Simulation summary

Calculations on a sheet of Mo3S3SeTe2 in Cm (1 layer) with rVV10 (remark: doubtful) yield a surface electron affinity of 3.7 eV.

Calculations on AcOCl(100) surface in P4/nmm (d_slab = 10.5 Å) with DFT-HSE06 yield a surface electron affinity of 1.2 eV.

Calculations on a sheet of PbZnTe2 with DFT-HSE06 yield an electron affinity of 3.9 eV.

With DFT-r2SCAN, we obtain for LiGaO₂(010) surface in Pna2₁ (LiGaO₂ termination above LiGaO₂, from the bulk band edges) a surface electron affinity of 3.2 eV.

Calculations on an isolated sheet of YSiTe₃ with TASK yield an electron affinity of 4.1 eV.

Calculations on BaZnP₂O₇(001) surface in P1̄ (BaO termination above 2 O, from the bulk band edges) with DFT-HSE06 yield a surface electron affinity of 0.5 eV.

With DFT-HSE06, we obtain for Cu₂CdSnTe₄(101) surface in I4̄2m (half a plane of Cd termination above Te, from the bulk band edges) a surface electron affinity of 4.5 eV.

With SCAN, we obtain for TlCl(001) surface in Fm3̄m (d_slab = 12.7 Å) a surface electron affinity of 2.5 eV.

With DFT-r2SCAN, we obtain for CaCuP₂O₇(001) surface in P2₁/c (O termination above Ca, from the bulk band edges) a surface electron affinity of 5.2 eV.

With DFT-r2SCAN, we obtain for Cs₂AgBiCl₆(100) surface in I4/m (d_slab = 11.3 Å) a surface electron affinity of 4.0 eV.

With DFT-HSE06, we obtain for rock-salt MnO(100) surface in Fm3̄m (MnO termination above MnO, from the bulk band edges) a surface electron affinity of 1.8 eV.

Calculations on the (112) surface of KPb2Br5 in I4/mcm (ending in half a plane of Br over Br, from the bulk band edges) with r²SCAN+rVV10 yield a surface electron affinity of 3.5 eV.